First-principles data

K4SnSe4 [P-43n] by r2SCAN+rVV10 → V/N 34 Å³ per atom
BaSrTl4O4 [P2/m] by rev-vdW-DF2 → electron effective mass m* 0.27 m0
Mg2SnSe4 [Fd-3m] by r2SCAN+rVV10 → magnetization M 0.0 μB per atom
Cu2TaF8 [P-3m1] by r2SCAN+U → V/N 13 Å³ per atom
Na2YAgI5Br [P1] by HSE06 hybrid DFT → theoretical band gap 4.1 eV
Sr2InN [Cmcm] by r2SCAN meta-GGA → magnetization M 0.0 μB per atom
In5AlN6 [P31m] by HSE06 hybrid DFT → E_f -0.2 eV per atom
PrNi4Cd [F-43m], (111)-oriented surface, terminated by a half-occupied layer of Cd over 3 Ni by r2SCAN meta-GGA → work function 4.2 eV
LuScZnIn [I4/mmm], -1.5% equibiaxial strain in (110) by r2SCAN meta-GGA → V/N 21 Å³ per atom
Cu5GaO3S [Pc], spin polarization neglected by r2SCAN+rVV10 → V/N 12 Å³ per atom
MgCu2-type CaAl2 by DFT-LDA → cell length a 7.851 Å; vs expt.: a = 8.02 Å (C15 Laves)
MnCu3 [I4/mmm], (101)-oriented surface, terminated by a half-occupied layer of Cu over Cu and Mn by r2SCAN meta-GGA → m_loc of the uppermost Mn sites 3.96 Bohr magnetons
VMoGe4 [C2/m] by GGA-PBEsol → frequency of the lowest Γ-point optical mode (negative values denote imaginary frequencies) 139.2 cm-1, EPC constant λ 0.197, conduction-electron mean free path at room temperature 9.160 nm
Na2O(110) with a TiSi(001) overlayer by r2SCAN+rVV10 (remark: this method failed a lab check: work of separation) → work of separation (WoS) 1.63 J m⁻²
KTP-type potassium vanadyl phosphate by r2SCAN+U → electron DOS mass mde 3.6 m0, conduction band effective density of states Nc at room temperature 1.7e+20 cm⁻³, ΔE to next CB (same spin) 0.00 eV, energy offset to the CBM of the other spin channel 0.82 eV, hole effective mass 11 m0, hole density-of-states effective mass 5.0 m0
alpha-mercury diiodide by r2SCAN + SOC → undoped thermopower S at 600 K with relaxation time inversely proportional to the DOS -980 μV K⁻¹, undoped thermopower S at 900 K with relaxation time inversely proportional to the DOS -677 μV K⁻¹
LaCo4Sn6 [I-42m] by r2SCAN meta-GGA → Co magnetic moment 0.64 Bohr magnetons
alpha-NaFeO2-type SrHfN2 [R-3m] by r2SCAN meta-GGA → hole eff. mass (ab plane) 0.42 m0, mh* along c 1.1 m0
BaIn4F12 [Im-3m] by r2SCAN meta-GGA → avg. Im ε_inter for λ from 800 to 2500 nm 1.7
LuCoIrGe2 [I-4m2], -0.75% biaxial strain in the (001) plane by DFT-LDA → theoretical band gap 0.0 eV
MgCd2HgS4 [Amm2] by r2SCAN+D3(BJ) → electron effective mass m* 0.15 m0
RhPd2Ag [R-3m] by r2SCAN meta-GGA → small-sphere absorption in water over the 400–700 nm range 15 μm²/μm³, small-sphere absorption in water over the 700–1350 nm range 3.4 μm²/μm³
MgS0.4375Se0.3125Te0.25–ZnxMg1−xSe (x = 0.3125) heterointerface grown on InP(001) by HSE06 + SOC → conduction band offset ΔEc (positive if lower in MgS0.4375Se0.3125Te0.25) -0.278 eV, valence band offset ΔEv (positive if lower in Zn0.3125Mg0.6875Se) 0.267 eV, theoretical band gap of MgS0.4375Se0.3125Te0.25 3.005 eV, theoretical band gap of Zn0.3125Mg0.6875Se 2.995 eV
copper scandium oxide [Pna2_1] by MACE-MPA-0 (machine-learned potential) → frequency of the lowest Γ-point optical mode (negative values denote imaginary frequencies) 19.99 cm-1
MnNiGa2 [C2/m] by r2SCAN meta-GGA → maximum local magnetic moment 3.29 Bohr magnetons, μ0M 0.00 T, Fermi-level spin polarization magnitude 0.00 %
Ga2Sb2S3Te3 [R-3m] by r2SCAN+D3(BJ) → frequency of the lowest Γ-point optical mode (negative values denote imaginary frequencies) -148.4 cm-1
Dy3CuGeSe7 [P6_3], Zr on the Dy site (ZrDy) by HSE06 hybrid DFT (remark: 4f levels left out) → (+1/0) charge transition level above the VBM 1.59 eV, (+1/0) charge transition level below the CBM 0.45 eV
C2/c Y2SiO5(10-1) on P4/nmm PrOI(001) by r2SCAN+rVV10 → work of separation (WoS) 0.249 J m⁻², minimum distance across the interface d_min 3.19 Å, interface dipole 0.649 eV
Sc6S2Se2Te5 [C2/m], at 1 GPa by rev-vdW-DF2 → theoretical band gap 0.3 eV
Cs2Be3Se4 [Ibam] by r2SCAN + SOC → r2SCAN+SOC band gap 3.02 eV
Ba3Sr3As2P4 [P-62m] by r2SCAN+rVV10 shifted to the HSE06 gap → real part of the refractive index at 589 nm with the electric field perpendicular to c 2.88, refractive index n in the crystallographic c direction at λ = 589 nm 4.07
BaCO3(101) with a NaMgF3(010) overlayer, coincidence cell 2 by r2SCAN+rVV10 → work of separation (WoS) 0.773 J m⁻², minimum distance across the interface d_min 2.09 Å, interface dipole 1.20 eV